{"compound": "MoC (molybdenum monocarbide)", "space_group": "Cmcm", "method": "vdW-DF2", "volume of the conventional unit cell (8 atoms) [Å³]": 99.64}
{"compound": "TaWRu", "space_group": "P3m1", "method": "DFT (PBE)", "volume of the conventional unit cell (3 atoms) [Å³]": 48.71, "volume per atom [Å³]": 16.24}
{"compound": "L12 FePt3", "method": "r2SCAN meta-GGA", "remark": "not the ground state", "volume of the conventional unit cell [Å³]": 58.83, "number of formula units Z": 1}
{"compound": "TaWN2", "space_group": "P-6m2", "method": "DFT (PBEsol)", "volume of the conventional unit cell (Z = 1) [Å³]": 41.46, "volume per atom [Å³]": 10.36}
{"compound": "Hf2OsPtSb2", "space_group": "I-42d", "method": "rev-vdW-DF2", "volume of the conventional unit cell (24 atoms) [Å³]": 507.8}
{"compound": "AgMn4S8", "space_group": "F-43m", "method": "r2SCAN meta-GGA", "volume of the conventional unit cell (52 atoms) [Å³]": 992.2, "volume per atom [Å³]": 19.08}
{"compound": "MnCo2Al2Ga2", "space_group": "F222", "method": "DFT (PBEsol)", "volume of the conventional unit cell [Å³]": 723.2, "number of atoms in the cell": 56, "volume per atom [Å³]": 12.91}
{"compound": "K2Hg2BiSb", "space_group": "P-6m2", "method": "DFT (PBEsol)", "volume of the conventional unit cell [Å³]": 210.9, "number of atoms in the cell": 6, "volume per atom [Å³]": 35.16}
{"compound": "W2O5 (ditungsten pentoxide)", "space_group": "Cmmm", "method": "rev-vdW-DF2", "volume of the conventional unit cell (Z = 2) [Å³]": 182.5}
{"compound": "Ba4Y2Cu6NiO15", "space_group": "Cmmm", "method": "r2SCAN meta-GGA", "volume of the conventional unit cell [Å³]": 748.2, "number of formula units Z": 2, "volume per atom [Å³]": 13.36}
{"compound": "RuNiGe2", "space_group": "P21/m", "method": "rSCAN", "volume of the conventional unit cell (8 atoms) [Å³]": 113.2}
{"compound": "CdO (cadmium(II) oxide)", "space_group": "P6_3/mmc", "method": "r²SCAN+D3(BJ)", "volume of the conventional unit cell (Z = 2) [Å³]": 61.42}